Simulation summary

When KNa3WO5 (#12) is calculated with r2SCAN, the phonon contribution to the entropy (T = 50 K) is 19 J/(mol K), the phonon contribution to the entropy (T = 100 K) is 66 J/(mol K), the phonon contribution to the entropy (T = 200 K) is 160 J/(mol K), the phonon contribution to the entropy (T = 298 K) is 234 J/(mol K), the phonon contribution to the entropy (T = 600 K) is 387 J/(mol K) and the phonon contribution to the entropy (T = 1000 K) is 510 J/(mol K).
When ScOBr (#59) is calculated with r2SCAN+D4, harmonic, the upper edge divided by lower edge of the lowest-frequency gap in the r2SCAN phonon spectrum (set to 1 without a gap) is 1, the zero-point energy (ZPE) calculated with r2SCAN is 51.2 meV atom⁻¹ and the S_vib(298 K, r2SCAN) is 79.5 J/(mol K).
When HfZr3N4 (#221) is calculated with r2SCAN, the distance to the convex hull is 40 meV atom⁻¹, the cohesive energy is 7.24 eV/atom, the density of states at the Fermi level is 0.32 per eV per atom, the bare Sommerfeld coefficient is 6.08 mJ/(mol K²), the density is 8.84 g/cm3 and the formation energy with SOC is -1.919 eV/atom.
When RuB (#187) is calculated with r2SCAN, the Cp at 300 K is 37.8 J/(mol K), the specific heat capacity at 300 K is 0.338 J g⁻¹ K⁻¹ and the electronic heat capacity is 0.4 J/(mol K).
When Ba7Al(BO3)6 (#148) is calculated with r2SCAN, the distance to the convex hull is 11 meV atom⁻¹, the cohesive energy is 6.28 eV/atom, the density of states at the Fermi level is 0.37 per eV per atom, the bare Sommerfeld coefficient is 28.2 mJ/(mol K²) and the density is 4.77 g/cm3.
We ran r2SCAN+U on Ba2Ni(OH)6 (P21/c) and found that its phonon contribution to the entropy (T = 50 K) is 27 J/(mol K), its phonon contribution to the entropy (T = 100 K) is 81 J/(mol K), its phonon contribution to the entropy (T = 200 K) is 189 J/(mol K), its phonon contribution to the entropy (T = 298 K) is 278 J/(mol K), its phonon contribution to the entropy (T = 600 K) is 468 J/(mol K) and its phonon contribution to the entropy (T = 1000 K) is 626 J/(mol K).
We ran r2SCAN+U on Mg2NiO3 (#164) and found that its CV at 50 K is 4.8 J/(mol K), its CV at 100 K is 30.0 J/(mol K), its CV at 200 K is 85.2 J/(mol K), its CV at 298 K is 113.4 J/(mol K), its CV at 600 K is 139.2 J/(mol K) and its CV at 1000 K is 145.8 J/(mol K).
When Au4Sn (#12) is calculated with r2SCAN, the distance to the convex hull is 57 meV atom⁻¹, the cohesive energy is 3.39 eV/atom, the density of states at the Fermi level is 0.28 per eV per atom, the bare Sommerfeld coefficient is 3.30 mJ/(mol K²), the density is 16.11 g/cm3 and the formation energy with SOC is 0.012 eV/atom.
When YScCr2O8 (#22) is calculated with r2SCAN+U, the phonon contribution to the entropy (T = 50 K) is 12 J/(mol K), the phonon contribution to the entropy (T = 100 K) is 56 J/(mol K), the phonon contribution to the entropy (T = 200 K) is 155 J/(mol K), the phonon contribution to the entropy (T = 298 K) is 236 J/(mol K), the phonon contribution to the entropy (T = 600 K) is 413 J/(mol K) and the phonon contribution to the entropy (T = 1000 K) is 557 J/(mol K).
When ZnBeTe2 (#8) is calculated with r2SCAN+rVV10, the CV at 50 K is 32.8 J/(mol K), the CV at 100 K is 58.8 J/(mol K), the CV at 200 K is 81.2 J/(mol K), the CV at 298 K is 89.6 J/(mol K), the CV at 600 K is 96.8 J/(mol K) and the CV at 1000 K is 98.8 J/(mol K).
We ran r2SCAN on Ti6AuSn (#200) and found that its distance to the convex hull is 10 meV atom⁻¹, its cohesive energy is 4.70 eV/atom, its density of states at the Fermi level is 0.61 per eV per atom, its bare Sommerfeld coefficient is 11.60 mJ/(mol K²), its density is 7.31 g/cm3 and its formation energy with SOC is -0.374 eV/atom.
We ran r2SCAN+U+rVV10 on Tl2Mn3Cl8 (#12) and found that its phonon contribution to the entropy (T = 50 K) is 98 J/(mol K), its phonon contribution to the entropy (T = 100 K) is 224 J/(mol K), its phonon contribution to the entropy (T = 200 K) is 408 J/(mol K), its phonon contribution to the entropy (T = 298 K) is 530 J/(mol K), its phonon contribution to the entropy (T = 600 K) is 751 J/(mol K) and its phonon contribution to the entropy (T = 1000 K) is 915 J/(mol K).
When InTiO2 (#12) is calculated with PBEsol+DMFT, the electronic specific heat coefficient Cel/T is 18.808 mJ/(mol K²).
When Zn4Ta2O9 (P-3c1) (element: Zn) is calculated with r2SCAN, harmonic, at constant volume, the harmonic heat capacity at 298 K by r2SCAN is 294 J/(mol K).
When Sc3Cu2In4 (#12) is calculated with r2SCAN, the distance to the convex hull is 49 meV atom⁻¹, the cohesive energy is 3.67 eV/atom, the density of states at the Fermi level is 0.52 per eV per atom, the bare Sommerfeld coefficient is 10.98 mJ/(mol K²) and the density is 6.65 g/cm3.
When VRh4Zn2Sn (#123) is calculated with r2SCAN, the distance to the convex hull is 28 meV atom⁻¹, the cohesive energy is 4.58 eV/atom, the density of states at the Fermi level is 0.27 per eV per atom, the bare Sommerfeld coefficient is 5.04 mJ/(mol K²), the density is 10.39 g/cm3 and the formation energy with SOC is -0.493 eV/atom.